{"formula": "L12 Rh₃Zr", "sg": "Pm3̄m", "xc": "r2SCAN", "E_form [eV atom⁻¹]": -0.74}
{"formula": "SnInCa₄N₂", "sg": "Amm2", "xc": "r2SCAN", "E_form [eV atom⁻¹]": -0.87}
{"formula": "PtRhMg", "sg": "Imma", "xc": "r2SCAN", "E_form [eV atom⁻¹]": -0.45}
{"formula": "GaGe2As", "sg": "I-42d", "xc": "r²SCAN+rVV10", "E_form [eV atom⁻¹]": -0.05}
{"formula": "Al₃Y", "sg": "P6₃/mmc", "xc": "r2SCAN", "E_form [eV atom⁻¹]": -0.45}
{"formula": "Mg2Rh5PdB2", "sg": "P4/mbm", "xc": "r2SCAN", "E_form [eV atom⁻¹]": -0.46}
{"formula": "Hg₃Ti₂Hf", "sg": "P4/mmm", "xc": "vdW-DF3-opt2", "E_form [eV atom⁻¹]": -0.04}
{"formula": "AgKF₂", "sg": "Pmma", "xc": "PBEsol", "E_form [eV atom⁻¹]": -1.74}